With r2SCAN, we obtain for KCu2TaS4 [Ama2, #40] an E_form of -1.01 eV/atom.